crystal & symmetry & case & theory & V/N [Å^3/atom] \\
\hline
In2Ga3N5 & R3m & - & r2SCAN & 13.1 \\
Mg5ZnO6 & P-6m2 & at 2 GPa & rigid-ion Morse (force field) & 11.0 \\